DFT (r2SCAN) run on dysprosium nickel aluminum sulfide Dy3NiAlS7 (space group P6_3) finished: largest spin moment within a sphere without 4f moments = 1.36 μB, mean spin splitting in the top 1 eV of filled states = 0.025 eV, mean spin splitting in the bottom 1 eV of empty states = 0.010 eV
r2SCAN+rVV10 run on terbium cobalt antimonide Tb5CoSb2 (space group Pnma) finished: largest spin moment within a sphere without 4f moments = 0.78 μB, best other order less best altermagnet = -13 meV per magnetic atom